DFT results

At the DFT-r2SCAN level, AgPd₂Ge₄ in R3̄m, #166 shows a resistivity times mean free path along worst axis of 18.6 ×10⁻¹⁶ Ω m².

At the DFT-r2SCAN level, Na₂PdSe₂O₆ in C2/m, #12 shows an energy above hull of 4 meV/atom, a cohesive energy of 3.75 eV/atom and a density of 3.88 g/cm³.

At the DFT-r2SCAN level, AgPt(SO4)2 in C2/m shows a mean Bader basin volume (Ag) of 19.7 Å³, a mean Bader basin volume (Pt) of 14.5 Å³, a mean Bader basin volume (S) of 3.8 Å³ and a mean Bader basin volume (O) of 14.1 Å³.

At the r2SCAN+rVV10 level, melt-quenched amorphous Sn₀.₅₇Zn₀.₄₃O₁.₅₇ (remark: a learned potential made the glass; this method failed its lab check; its conductivities tend to be low) shows a Allen-Feldman thermal conductivity at 300 K of 0.831 W/(m K) and a thermal diffusivity at 300 K of 0.320 mm²/s.